Computed values

Cu4Sn2BiSb (P-6m2), 1 + 1 superlattice
functional: PBEsol
volume per atom: 19.1 Å3/atom

K6U2Mo4O21 (P-1)
functional: r2SCAN
3p orbital population per K atom (occupied states): 6.0
occupied K 3p band center relative to the valence band maximum: -11.22 eV
6d orbital population per U atom (occupied states): 1.7
occupied U 6d band center relative to the valence band maximum: -3.25 eV
5f orbital population per U atom (occupied states): 2.5
occupied U 5f band center relative to the valence band maximum: -1.72 eV

CaCd2As2 (P-3m1), hole transport
functional: r2SCAN + SOC
remark: The undoped crystal's own electrons and holes change the coefficient by 10 μV/K or more up to 10¹⁸ per cm³ at 900 K, and the second set's often at heavier doping and lower temperature too. Those values hang on the gap, and on giving electrons and holes the same relaxation time. r2SCAN usually makes a gap too narrow. HSE06 gives these bands a gap of 0.87 eV
peak τ-scaled power factor σS²/τ at 600 K under the constraint abs(S) ≥ 100 μV K⁻¹: 20 ×10¹⁰ W/(m K² s)

Na4PaU3S8 (R-3m)
functional: r2SCAN
energy above the hull (EAH): 17 meV/atom
cohesive energy Ec: 4.91 eV per atom
theoretical density: 5.74 g/cc
spin-orbit-corrected formation energy per atom: -1.730 eV per atom